We ran DFT (r2SCAN) on K7Ni4S2Cl6 (space group Cmmm) and found that its unit cell volume (Z = 2) is 847.4 Å³.
We ran r2SCAN+rVV10 on Zr2AsPo2 (space group R-3m) and found that its conventional cell volume (hexagonal axes) is 410.6 Å³ and its number of formula units Z is 3.
We ran PET-OMat-S (machine-learned potential) on CoNiV2Sb4 (space group P-3m1) and found that its conventional cell volume (Z = 1) is 147.6 Å³ and its volume per atom is 18.45 Å³.
We ran DFT (r2SCAN) on InGaAsSb (space group P3m1) and found that its unit-cell volume is 114.7 Å³, its number of atoms in the cell is 4 and its volume per atom is 28.67 Å³.